Computed values

Calculations on amorphous Ge39Sb28Se20Te13 with r²SCAN+rVV10 (remark: a learned potential made the glass; this method failed its lab check; its conductivities tend to be low) yield a thermal conductivity (Allen-Feldman, 100 K) of 0.152 W m⁻¹ K⁻¹, a thermal conductivity (Allen-Feldman, 150 K) of 0.160 W m⁻¹ K⁻¹, a thermal conductivity (Allen-Feldman, 200 K) of 0.163 W m⁻¹ K⁻¹, a thermal conductivity (Allen-Feldman, 250 K) of 0.164 W m⁻¹ K⁻¹, a thermal conductivity (Allen-Feldman, 400 K) of 0.166 W m⁻¹ K⁻¹ and a thermal conductivity (Allen-Feldman, 500 K) of 0.167 W m⁻¹ K⁻¹. Calculations on 5Li₂O–95GeO₂ glass (mol%) with r²SCAN+rVV10 (remark: a learned potential made the glass; the cells have voids; this method failed its lab check; its conductivities tend to be low) yield a thermal conductivity (Allen-Feldman, 100 K) of 0.358 W m⁻¹ K⁻¹, a thermal conductivity (Allen-Feldman, 150 K) of 0.452 W m⁻¹ K⁻¹, a thermal conductivity (Allen-Feldman, 200 K) of 0.508 W m⁻¹ K⁻¹, a thermal conductivity (Allen-Feldman, 250 K) of 0.546 W m⁻¹ K⁻¹, a thermal conductivity (Allen-Feldman, 400 K) of 0.609 W m⁻¹ K⁻¹ and a thermal conductivity (Allen-Feldman, 500 K) of 0.631 W m⁻¹ K⁻¹. Calculations on Ge₃₁Si₁₃In₁₂Se₄₄ glass with r²SCAN+rVV10 (remark: a learned potential made the glass; this method failed its lab check; its conductivities tend to be low) yield a thermal conductivity (Allen-Feldman, 100 K) of 0.181 W m⁻¹ K⁻¹, a thermal conductivity (Allen-Feldman, 150 K) of 0.195 W m⁻¹ K⁻¹, a thermal conductivity (Allen-Feldman, 200 K) of 0.201 W m⁻¹ K⁻¹, a thermal conductivity (Allen-Feldman, 250 K) of 0.204 W m⁻¹ K⁻¹, a thermal conductivity (Allen-Feldman, 400 K) of 0.207 W m⁻¹ K⁻¹ and a thermal conductivity (Allen-Feldman, 500 K) of 0.208 W m⁻¹ K⁻¹. Calculations on amorphous Si oxynitride with 17% N with r²SCAN+rVV10 (remark: a learned potential made the glass; the cells have voids; this method failed its lab check; its conductivities tend to be low) yield a thermal conductivity (Allen-Feldman, 600 K) of 1.23 W m⁻¹ K⁻¹. With r²SCAN+rVV10, we obtain for 78.2HfO₂-11.7Al₂O₃-10.1TiO₂ glass (mol%) (remark: a learned potential made the glass; this method failed its lab check; its conductivities tend to be low) a thermal conductivity (Allen-Feldman, 100 K) of 0.373 W m⁻¹ K⁻¹, a thermal conductivity (Allen-Feldman, 150 K) of 0.531 W m⁻¹ K⁻¹, a thermal conductivity (Allen-Feldman, 200 K) of 0.658 W m⁻¹ K⁻¹, a thermal conductivity (Allen-Feldman, 250 K) of 0.753 W m⁻¹ K⁻¹, a thermal conductivity (Allen-Feldman, 400 K) of 0.912 W m⁻¹ K⁻¹ and a thermal conductivity (Allen-Feldman, 500 K) of 0.963 W m⁻¹ K⁻¹. Calculations on Ge₂₉Sb₁₄Se₅₇ glass with r²SCAN+rVV10 (remark: a learned potential made the glass; this method failed its lab check; its conductivities tend to be low) yield a thermal conductivity (Allen-Feldman, 100 K) of 0.155 W m⁻¹ K⁻¹, a thermal conductivity (Allen-Feldman, 150 K) of 0.165 W m⁻¹ K⁻¹, a thermal conductivity (Allen-Feldman, 200 K) of 0.169 W m⁻¹ K⁻¹, a thermal conductivity (Allen-Feldman, 250 K) of 0.171 W m⁻¹ K⁻¹, a thermal conductivity (Allen-Feldman, 400 K) of 0.174 W m⁻¹ K⁻¹ and a thermal conductivity (Allen-Feldman, 500 K) of 0.174 W m⁻¹ K⁻¹. Calculations on Ge₃₅As₁₇Te₄₈ glass with r²SCAN+rVV10 (remark: a learned potential made the glass; this method failed its lab check; its conductivities tend to be low) yield a thermal conductivity (Allen-Feldman, 100 K) of 0.139 W m⁻¹ K⁻¹, a thermal conductivity (Allen-Feldman, 150 K) of 0.145 W m⁻¹ K⁻¹, a thermal conductivity (Allen-Feldman, 200 K) of 0.147 W m⁻¹ K⁻¹, a thermal conductivity (Allen-Feldman, 250 K) of 0.149 W m⁻¹ K⁻¹, a thermal conductivity (Allen-Feldman, 400 K) of 0.150 W m⁻¹ K⁻¹ and a thermal conductivity (Allen-Feldman, 500 K) of 0.150 W m⁻¹ K⁻¹. With r²SCAN+rVV10, we obtain for 51HfO₂-49TiO₂ glass (mol%) (remark: a learned potential made the glass; this method failed its lab check; its conductivities tend to be low) a thermal conductivity (Allen-Feldman, 600 K) of 1.10 W m⁻¹ K⁻¹. With r²SCAN+rVV10, we obtain for Ga₂₂S₃₀Se₂₇Te₂₁ glass (remark: a learned potential made the glass; this method failed its lab check; its conductivities tend to be low) a thermal conductivity (Allen-Feldman, 100 K) of 0.143 W m⁻¹ K⁻¹, a thermal conductivity (Allen-Feldman, 150 K) of 0.152 W m⁻¹ K⁻¹, a thermal conductivity (Allen-Feldman, 200 K) of 0.157 W m⁻¹ K⁻¹, a thermal conductivity (Allen-Feldman, 250 K) of 0.159 W m⁻¹ K⁻¹, a thermal conductivity (Allen-Feldman, 400 K) of 0.161 W m⁻¹ K⁻¹ and a thermal conductivity (Allen-Feldman, 500 K) of 0.162 W m⁻¹ K⁻¹. Calculations on 52ZrO₂-33BaO-15HfO₂ glass (mol%) with r²SCAN+rVV10 (remark: a learned potential made the glass; this method failed its lab check; its conductivities tend to be low) yield a thermal conductivity (Allen-Feldman, 600 K) of 0.754 W m⁻¹ K⁻¹. With r²SCAN+rVV10, we obtain for 66.7SiO₂-19.3K₂O-14P₂O₅ glass (mol%) (remark: a learned potential made the glass; this method failed its lab check; its conductivities tend to be low) a thermal conductivity (Allen-Feldman, 100 K) of 0.330 W m⁻¹ K⁻¹, a thermal conductivity (Allen-Feldman, 150 K) of 0.421 W m⁻¹ K⁻¹, a thermal conductivity (Allen-Feldman, 200 K) of 0.483 W m⁻¹ K⁻¹, a thermal conductivity (Allen-Feldman, 250 K) of 0.529 W m⁻¹ K⁻¹, a thermal conductivity (Allen-Feldman, 400 K) of 0.615 W m⁻¹ K⁻¹ and a thermal conductivity (Allen-Feldman, 500 K) of 0.648 W m⁻¹ K⁻¹. With r²SCAN+rVV10, we obtain for Si₄₄H₃₀C₁₉O₇ glass (ρ = 2.209 g/cm³) (remark: a learned potential made the glass; this method failed its lab check; its conductivities tend to be low) a thermal conductivity (Allen-Feldman, 100 K) of 0.303 W m⁻¹ K⁻¹, a thermal conductivity (Allen-Feldman, 150 K) of 0.427 W m⁻¹ K⁻¹, a thermal conductivity (Allen-Feldman, 200 K) of 0.513 W m⁻¹ K⁻¹, a thermal conductivity (Allen-Feldman, 250 K) of 0.574 W m⁻¹ K⁻¹, a thermal conductivity (Allen-Feldman, 400 K) of 0.676 W m⁻¹ K⁻¹ and a thermal conductivity (Allen-Feldman, 500 K) of 0.710 W m⁻¹ K⁻¹. Calculations on C₆₅B₂₆N₉ glass (ρ = 2.382 g/cm³) with r²SCAN+rVV10 (remark: a learned potential made the glass; this method failed its lab check; its conductivities tend to be low) yield a thermal conductivity (Allen-Feldman, 600 K) of 2.79 W m⁻¹ K⁻¹. Calculations on As₂₀Ge₂₀Se₃₃Te₂₇ glass with r²SCAN+rVV10 (remark: a learned potential made the glass; this method failed its lab check; its conductivities tend to be low) yield a thermal conductivity (Allen-Feldman, 600 K) of 0.138 W m⁻¹ K⁻¹. Calculations on Si₃₀C₄₁N₉H₂₀ glass (ρ = 2.098 g/cm³) with r²SCAN+rVV10 (remark: a learned potential made the glass; this method failed its lab check; its conductivities tend to be low) yield a thermal conductivity (Allen-Feldman, 100 K) of 0.344 W m⁻¹ K⁻¹, a thermal conductivity (Allen-Feldman, 150 K) of 0.523 W m⁻¹ K⁻¹, a thermal conductivity (Allen-Feldman, 200 K) of 0.649 W m⁻¹ K⁻¹, a thermal conductivity (Allen-Feldman, 250 K) of 0.736 W m⁻¹ K⁻¹, a thermal conductivity (Allen-Feldman, 400 K) of 0.873 W m⁻¹ K⁻¹ and a thermal conductivity (Allen-Feldman, 500 K) of 0.916 W m⁻¹ K⁻¹. Calculations on Hf₀.₈Si₀.₂O₀.₈₃₉N₀.₇₇₄ glass with r²SCAN+rVV10 (remark: a learned potential made the glass; this method failed its lab check; its conductivities tend to be low) yield a thermal conductivity (Allen-Feldman, 600 K) of 0.891 W m⁻¹ K⁻¹. With r²SCAN+rVV10, we obtain for Al₀.₆₅Ca₀.₁₉B₀.₁₆O₁.₃₀₂N₀.₀₆₉ glass (remark: a learned potential made the glass; this method failed its lab check; its conductivities tend to be low) a thermal conductivity (Allen-Feldman, 600 K) of 1.30 W m⁻¹ K⁻¹. With r²SCAN+rVV10, we obtain for Si₆₃N₃₇ glass (ρ = 2.482 g/cm³) (remark: a learned potential made the glass; this method failed its lab check; its conductivities tend to be low) a thermal conductivity (Allen-Feldman, 100 K) of 0.419 W m⁻¹ K⁻¹, a thermal conductivity (Allen-Feldman, 150 K) of 0.615 W m⁻¹ K⁻¹, a thermal conductivity (Allen-Feldman, 200 K) of 0.746 W m⁻¹ K⁻¹, a thermal conductivity (Allen-Feldman, 250 K) of 0.833 W m⁻¹ K⁻¹, a thermal conductivity (Allen-Feldman, 400 K) of 0.966 W m⁻¹ K⁻¹ and a thermal conductivity (Allen-Feldman, 500 K) of 1.01 W m⁻¹ K⁻¹. With r²SCAN+rVV10, we obtain for Si₂₈Te₇₂ glass (remark: a learned potential made the glass; this method failed its lab check; its conductivities tend to be low) a thermal conductivity (Allen-Feldman, 100 K) of 0.0986 W m⁻¹ K⁻¹, a thermal conductivity (Allen-Feldman, 150 K) of 0.104 W m⁻¹ K⁻¹, a thermal conductivity (Allen-Feldman, 200 K) of 0.107 W m⁻¹ K⁻¹, a thermal conductivity (Allen-Feldman, 250 K) of 0.108 W m⁻¹ K⁻¹, a thermal conductivity (Allen-Feldman, 400 K) of 0.110 W m⁻¹ K⁻¹ and a thermal conductivity (Allen-Feldman, 500 K) of 0.111 W m⁻¹ K⁻¹. Calculations on 67HfO₂-33SrO glass (mol%) with r²SCAN+rVV10 (remark: a learned potential made the glass; this method failed its lab check; its conductivities tend to be low) yield a thermal conductivity (Allen-Feldman, 100 K) of 0.389 W m⁻¹ K⁻¹, a thermal conductivity (Allen-Feldman, 150 K) of 0.512 W m⁻¹ K⁻¹, a thermal conductivity (Allen-Feldman, 200 K) of 0.601 W m⁻¹ K⁻¹, a thermal conductivity (Allen-Feldman, 250 K) of 0.664 W m⁻¹ K⁻¹, a thermal conductivity (Allen-Feldman, 400 K) of 0.763 W m⁻¹ K⁻¹ and a thermal conductivity (Allen-Feldman, 500 K) of 0.793 W m⁻¹ K⁻¹. Calculations on amorphous Sb34Ge15Se51 with r²SCAN+rVV10 (remark: a learned potential made the glass; this method failed its lab check; its conductivities tend to be low) yield a thermal conductivity (Allen-Feldman, 100 K) of 0.142 W m⁻¹ K⁻¹, a thermal conductivity (Allen-Feldman, 150 K) of 0.150 W m⁻¹ K⁻¹, a thermal conductivity (Allen-Feldman, 200 K) of 0.153 W m⁻¹ K⁻¹, a thermal conductivity (Allen-Feldman, 250 K) of 0.155 W m⁻¹ K⁻¹, a thermal conductivity (Allen-Feldman, 400 K) of 0.157 W m⁻¹ K⁻¹ and a thermal conductivity (Allen-Feldman, 500 K) of 0.157 W m⁻¹ K⁻¹. Calculations on amorphous Ta65Hf35 oxide with r²SCAN+rVV10 (remark: a learned potential made the glass; this method failed its lab check; its conductivities tend to be low) yield a thermal conductivity (Allen-Feldman, 100 K) of 0.357 W m⁻¹ K⁻¹, a thermal conductivity (Allen-Feldman, 150 K) of 0.480 W m⁻¹ K⁻¹, a thermal conductivity (Allen-Feldman, 200 K) of 0.571 W m⁻¹ K⁻¹, a thermal conductivity (Allen-Feldman, 250 K) of 0.639 W m⁻¹ K⁻¹, a thermal conductivity (Allen-Feldman, 400 K) of 0.757 W m⁻¹ K⁻¹ and a thermal conductivity (Allen-Feldman, 500 K) of 0.796 W m⁻¹ K⁻¹. Calculations on 83TiO₂-17ZrO₂ glass (mol%) with r²SCAN+rVV10 (remark: a learned potential made the glass; this method failed its lab check; its conductivities tend to be low) yield a thermal conductivity (Allen-Feldman, 100 K) of 0.536 W m⁻¹ K⁻¹, a thermal conductivity (Allen-Feldman, 150 K) of 0.799 W m⁻¹ K⁻¹, a thermal conductivity (Allen-Feldman, 200 K) of 0.991 W m⁻¹ K⁻¹, a thermal conductivity (Allen-Feldman, 250 K) of 1.13 W m⁻¹ K⁻¹, a thermal conductivity (Allen-Feldman, 400 K) of 1.35 W m⁻¹ K⁻¹ and a thermal conductivity (Allen-Feldman, 500 K) of 1.41 W m⁻¹ K⁻¹. Calculations on amorphous Sn57Zn20Ga14Al9 oxide with r²SCAN+rVV10 (remark: a learned potential made the glass; this method failed its lab check; its conductivities tend to be low) yield a thermal conductivity (Allen-Feldman, 100 K) of 0.428 W m⁻¹ K⁻¹, a thermal conductivity (Allen-Feldman, 150 K) of 0.572 W m⁻¹ K⁻¹, a thermal conductivity (Allen-Feldman, 200 K) of 0.671 W m⁻¹ K⁻¹, a thermal conductivity (Allen-Feldman, 250 K) of 0.742 W m⁻¹ K⁻¹, a thermal conductivity (Allen-Feldman, 400 K) of 0.853 W m⁻¹ K⁻¹ and a thermal conductivity (Allen-Feldman, 500 K) of 0.887 W m⁻¹ K⁻¹. With r²SCAN+rVV10, we obtain for Si₀.₈₁Zr₀.₁₉O₀.₅₂₈N₀.₉₈₁ glass (remark: a learned potential made the glass; this method failed its lab check; its conductivities tend to be low) a thermal conductivity (Allen-Feldman, 100 K) of 0.411 W m⁻¹ K⁻¹, a thermal conductivity (Allen-Feldman, 150 K) of 0.627 W m⁻¹ K⁻¹, a thermal conductivity (Allen-Feldman, 200 K) of 0.791 W m⁻¹ K⁻¹, a thermal conductivity (Allen-Feldman, 250 K) of 0.915 W m⁻¹ K⁻¹, a thermal conductivity (Allen-Feldman, 400 K) of 1.14 W m⁻¹ K⁻¹ and a thermal conductivity (Allen-Feldman, 500 K) of 1.22 W m⁻¹ K⁻¹. Calculations on 97.4SiO₂-2.6Al₂O₃ glass (mol%) with r²SCAN+rVV10 (remark: a learned potential made the glass; the cells have voids; this method failed its lab check; its conductivities tend to be low) yield a thermal conductivity (Allen-Feldman, 100 K) of 0.443 W m⁻¹ K⁻¹, a thermal conductivity (Allen-Feldman, 150 K) of 0.626 W m⁻¹ K⁻¹, a thermal conductivity (Allen-Feldman, 200 K) of 0.754 W m⁻¹ K⁻¹, a thermal conductivity (Allen-Feldman, 250 K) of 0.847 W m⁻¹ K⁻¹, a thermal conductivity (Allen-Feldman, 400 K) of 1.01 W m⁻¹ K⁻¹ and a thermal conductivity (Allen-Feldman, 500 K) of 1.07 W m⁻¹ K⁻¹. With r²SCAN+rVV10, we obtain for Si₂₄C₄₆N₃₀ glass (ρ = 2.791 g/cm³) (remark: a learned potential made the glass; this method failed its lab check; its conductivities tend to be low) a thermal conductivity (Allen-Feldman, 100 K) of 0.468 W m⁻¹ K⁻¹, a thermal conductivity (Allen-Feldman, 150 K) of 0.797 W m⁻¹ K⁻¹, a thermal conductivity (Allen-Feldman, 200 K) of 1.07 W m⁻¹ K⁻¹, a thermal conductivity (Allen-Feldman, 250 K) of 1.28 W m⁻¹ K⁻¹, a thermal conductivity (Allen-Feldman, 400 K) of 1.68 W m⁻¹ K⁻¹ and a thermal conductivity (Allen-Feldman, 500 K) of 1.82 W m⁻¹ K⁻¹. With r²SCAN+rVV10, we obtain for Ge₂₄Te₄₄S₃₂ glass (remark: a learned potential made the glass; the alloy has partly unmixed; this method failed its lab check; its conductivities tend to be low) a thermal conductivity (Allen-Feldman, 100 K) of 0.120 W m⁻¹ K⁻¹, a thermal conductivity (Allen-Feldman, 150 K) of 0.127 W m⁻¹ K⁻¹, a thermal conductivity (Allen-Feldman, 200 K) of 0.130 W m⁻¹ K⁻¹, a thermal conductivity (Allen-Feldman, 250 K) of 0.132 W m⁻¹ K⁻¹, a thermal conductivity (Allen-Feldman, 400 K) of 0.134 W m⁻¹ K⁻¹ and a thermal conductivity (Allen-Feldman, 500 K) of 0.135 W m⁻¹ K⁻¹. With r²SCAN+rVV10, we obtain for Sb₅₀As₁₇Se₂₄S₉ glass (remark: a learned potential made the glass; this method failed its lab check; its conductivities tend to be low) a thermal conductivity (Allen-Feldman, 600 K) of 0.171 W m⁻¹ K⁻¹. With r²SCAN+rVV10, we obtain for amorphous Zn52In29Si19 oxide (remark: a learned potential made the glass; this method failed its lab check; its conductivities tend to be low) a thermal conductivity (Allen-Feldman, 600 K) of 0.759 W m⁻¹ K⁻¹. With r²SCAN+rVV10, we obtain for 27.4Bi₂O₃-47.1PbO-25.5BaO glass (mol%) (remark: a learned potential made the glass; this method failed its lab check; its conductivities tend to be low) a thermal conductivity (Allen-Feldman, 600 K) of 0.377 W m⁻¹ K⁻¹. Calculations on amorphous Si49Y30Al21 oxynitride with 32% N with r²SCAN+rVV10 (remark: a learned potential made the glass; this method failed its lab check; its conductivities tend to be low) yield a thermal conductivity (Allen-Feldman, 100 K) of 0.394 W m⁻¹ K⁻¹, a thermal conductivity (Allen-Feldman, 150 K) of 0.569 W m⁻¹ K⁻¹, a thermal conductivity (Allen-Feldman, 200 K) of 0.698 W m⁻¹ K⁻¹, a thermal conductivity (Allen-Feldman, 250 K) of 0.792 W m⁻¹ K⁻¹, a thermal conductivity (Allen-Feldman, 400 K) of 0.956 W m⁻¹ K⁻¹ and a thermal conductivity (Allen-Feldman, 500 K) of 1.01 W m⁻¹ K⁻¹.